We ran r2SCAN+rVV10 on a Li2AgSb (110) [F-43m]/InOF (011) [Fddd] junction and found that its work of separation per unit area is 1.29 J/m2, its shortest interatomic distance across the interface is 1.78 Å and its interfacial dipole energy is -0.359 eV.

When an Ag3PO4 (110) [P-43n]/SrS2 (112) [I4/mcm] junction is calculated with r2SCAN+rVV10, the work of separation per unit area is 1.34 J/m2 and the shortest interatomic distance across the interface is 2.34 Å.

We ran r2SCAN+rVV10 on an IrO2 (100) [P4_2/mnm]/Gd2O3 (110) [Ia-3] junction (remark: this method failed a lab check: work of separation) and found that its work of separation per unit area is 1.82 J/m2.

We ran r2SCAN+rVV10 on C2/m BiSe2(100) on Pm-3m Ca3BiN(110) and found that its work of separation per unit area is 1.21 J/m2 and its shortest interatomic distance across the interface is 2.19 Å.

We ran r2SCAN+rVV10 on a Te (10-10) [P3_121]/TiO2 (100) [P4_2/mnm] junction and found that its work of separation per unit area is 0.336 J/m2, its shortest interatomic distance across the interface is 3.07 Å and its interfacial dipole energy is -0.610 eV.

When Pm-3m LaZn(110) on Pm-3m NdHg(110) is calculated with r2SCAN+rVV10, the work of separation per unit area is 1.99 J/m2, the shortest interatomic distance across the interface is 3.23 Å and the Φ(LaZn) − Φ(NdHg) is -0.250 eV.

When a SrO (100) [Fm-3m]/GaN (10-10) [P6_3mc] junction is calculated with r2SCAN+rVV10, the work of separation per unit area is 1.04 J/m2, the shortest interatomic distance across the interface is 1.97 Å and the interfacial dipole energy is -2.81 eV.

We ran r2SCAN+rVV10 on a WN (10-10) [P-6m2]/Co3O4 (100) [Fd-3m] junction, coincidence cell 2 (remark: this method failed a lab check: work of separation) and found that its work of separation per unit area is 2.44 J/m2.

We ran r2SCAN+rVV10 on a Tl2PtCl6 (111) [Fm-3m]/SiO2 (001) [P4_12_12] junction, coincidence cell 3 and found that its work of separation per unit area is 0.643 J/m2, its shortest interatomic distance across the interface is 2.08 Å and its interfacial dipole energy is -2.68 eV.

When a TiIr3 (110) [Pm-3m]/TbMg (110) [Pm-3m] junction is calculated with r2SCAN+rVV10, the work of separation per unit area is 4.70 J/m2, the shortest interatomic distance across the interface is 2.69 Å and the Φ(TiIr3) − Φ(TbMg) is 1.04 eV.

We ran r2SCAN+rVV10 on a MgTe2 (110) [Pa-3]/BaTiO3 (110) [P4mm] junction and found that its work of separation per unit area is 1.00 J/m2, its shortest interatomic distance across the interface is 1.92 Å and its interfacial dipole energy is 0.81 eV.

We ran r2SCAN+rVV10 on Cu (111) bonded to SrO-terminated SrTiO3 (001) (cubic perovskite structure) (remark: this method failed a lab check: a work of adhesion's change between two substrates) and found that its interface separation energy is 0.890 J/m2, its work of adhesion (limited to the metal's work of cohesion) is 0.890 J/m2 and its contact angle θ is 121 degrees.

When a NaTmS2 (0001) [R-3m]/TiO2 (110) [P4_2/mnm] junction is calculated with r2SCAN+rVV10, the work of separation per unit area is 0.532 J/m2, the shortest interatomic distance across the interface is 2.23 Å and the interfacial dipole energy is -2.10 eV.

When a MgS (100) [Fm-3m]/FeS2 (100) [Pa-3] junction is calculated with r2SCAN+rVV10, the work of separation per unit area is 1.22 J/m2, the shortest interatomic distance across the interface is 2.45 Å and the interfacial dipole energy is -0.961 eV.

When a TiO2 (101) [P4_2/mnm]/SrSb2O6 (11-20) [P-31m] junction is calculated with r2SCAN+rVV10, the work of separation per unit area is 1.50 J/m2, the shortest interatomic distance across the interface is 1.91 Å and the interfacial dipole energy is 0.73 eV.

When Fm-3m LiBr(100) on F-43m CdSe(100) is calculated with r2SCAN+rVV10, the work of separation per unit area is 0.26 J/m2, the shortest interatomic distance across the interface is 2.82 Å and the interfacial dipole energy is -0.49 eV.

When C2/c BiVO4(110) on C2/c GdNbO4(110), fit 2 is calculated with r2SCAN+rVV10, the work of separation per unit area is 2.15 J/m2, the shortest interatomic distance across the interface is 2.33 Å and the interfacial dipole energy is 1.28 eV.

When an YSi (010) [Cmcm]/NaCl (110) [Fm-3m] junction, coincidence cell 3 is calculated with r2SCAN+rVV10 (remark: this method failed a lab check: work of separation), the work of separation per unit area is 0.580 J/m2.

When a TiO2 (110) [P4_2/mnm]/CdS (110) [F-43m] junction is calculated with r2SCAN+rVV10, the work of separation per unit area is 0.291 J/m2, the shortest interatomic distance across the interface is 2.48 Å and the interfacial dipole energy is -0.605 eV.

When Fm-3m LiF(100) on I4/mmm La2O2Te(102) is calculated with r2SCAN+rVV10, the work of separation per unit area is 0.386 J/m2, the shortest interatomic distance across the interface is 2.02 Å and the interfacial dipole energy is -0.0888 eV.

We ran r2SCAN+rVV10 on a CaMg2Sb2 (10-11) [P-3m1]/Li2Se (111) [Fm-3m] junction and found that its work of separation per unit area is 0.399 J/m2, its shortest interatomic distance across the interface is 2.76 Å and its interfacial dipole energy is 0.720 eV.

When a ZnS (10-10) [P6_3mc] [4H polytype]/KrF2 (101) [I4/mmm] junction is calculated with r2SCAN+rVV10, the work of separation per unit area is 0.87 J/m2, the shortest interatomic distance across the interface is 1.81 Å and the interfacial dipole energy is -0.66 eV.

We ran r2SCAN+rVV10 on a LiOH (001) [P4/nmm]/BeTe (100) [F-43m] junction and found that its work of separation per unit area is 0.662 J/m2, its shortest interatomic distance across the interface is 1.63 Å and its interfacial dipole energy is -3.59 eV.

We ran r2SCAN+rVV10 on Au (111) bonded to SrHfO3 (001) (orthorhombic perovskite structure) (remark: this method failed a lab check: a work of adhesion's change between two substrates) and found that its interface separation energy is 0.850 J/m2, its work of adhesion (limited to the metal's work of cohesion) is 0.853 J/m2 and its contact angle θ is 108 degrees.